Simulation summary

crystal & space group & method & remark & result \\
\hline
trigonal Ga$_4$N$_3$P & No. 156 & GFN1-xTB (tight binding) & - & volume of the unit cell (8 atoms) 124.4 Å³ \\
trigonal As$_2$Ga$_3$P & No. 156 & PBE+D3 & - & volume of the unit cell (Z = 1) 134.8 Å³ \\
tetragonal VW$_8$ & No. 139 & PET-OMat-S (machine-learned potential) & - & volume of the unit cell 285.5 Å³; number of formula units Z 2 \\
InSn5 & F222 & GGA-PBE & - & volume of the unit cell 680.2 Å³; number of formula units Z 4; volume per atom 28.34 Å³ \\
MgVO2 & R-3m & r2SCAN+U & - & volume of the unit cell (hexagonal axes, Z = 3) 115.9 Å³ \\
rhombohedral C$_9$Si$_5$Sn$_2$ & No. 160 & r²SCAN & - & volume of the unit cell (hexagonal axes) 548.5 Å³; number of formula units Z 3 \\
cubic barium zirconate & - & PET-OMat-S (machine-learned potential) & - & volume of the unit cell 75.94 Å³; number of formula units Z 1 \\
orthorhombic HfO$_8$SiZr$_2$ & No. 38 & GGA-PBEsol & - & volume of the unit cell 254.0 Å³; number of atoms in the cell 24 \\
Ba3Rh2Zn4 & C2/m & r²SCAN & - & volume of the unit cell (18 atoms) 468.7 Å³ \\
monoclinic B$_2$CoO$_6$Y & No. 15 & r2SCAN+U & - & volume of the unit cell (Z = 4) 344.4 Å³ \\
orthorhombic Co$_2$FeGe$_2$ & No. 51 & MACE-MPA-0 (machine-learned potential) & - & volume of the unit cell 128.6 Å³; number of formula units Z 2 \\
orthorhombic Al$_3$As$_2$InSb$_2$ & No. 25 & GGA-PBEsol & - & volume of the unit cell 217.9 Å³; number of formula units Z 1 \\
cubic GeTa & No. 216 & GGA-PBEsol & - & volume of the unit cell 197.1 Å³; number of formula units Z 4 \\
MnGeTe3 & Cc & r2SCAN+rVV10 & - & volume of the unit cell 635.0 Å³; number of atoms in the cell 20; volume per atom 31.75 Å³ \\
β-yttrium disilicate & No. 12 & GGA-PBE & - & volume of the unit cell 293.1 Å³; number of formula units Z 2; volume per atom 13.32 Å³ \\
β-lithium antimonide & - & GGA-PBEsol & - & volume of the unit cell 273.3 Å³; number of atoms in the cell 16; volume per atom 17.08 Å³ \\
GePbCSn & P3m1 & PET-OMAD-S (machine-learned potential) & - & volume of the unit cell 93.34 Å³; number of atoms in the cell 4 \\
orthorhombic Ga$_4$Ta$_3$ & No. 71 & r2SCAN+SOC & - & volume of the unit cell (14 atoms) 225.0 Å³ \\
monoclinic GeO$_8$Si$_2$Zr & No. 5 & rigid-ion Morse (force field) & - & volume of the unit cell (Z = 2) 386.7 Å³ \\
TiSiO4 & Pnc2 & rigid-ion Morse (force field) & doubtful: it relaxed to a cell whose proportions differ from the given one's by over 8% & volume of the unit cell (12 atoms) 117.7 Å³; volume per atom 9.806 Å³ \\
Nb2C & P-3m1 & GGA-PBEsol & - & volume of the unit cell (3 atoms) 41.44 Å³; volume per atom 13.81 Å³ \\
monoclinic Mn$_3$S$_5$Zr & No. 12 & r2SCAN+rVV10 & - & volume of the unit cell (Z = 4) 685.8 Å³ \\
tetragonal BiCuMg$_{30}$O$_{32}$ & No. 123 & HSE & - & volume of the unit cell (Z = 1) 616.3 Å³ \\
monoclinic N$_3$VW$_2$ & No. 12 & GGA-PBEsol & - & volume of the unit cell 115.3 Å³; number of formula units Z 2; volume per atom 9.610 Å³ \\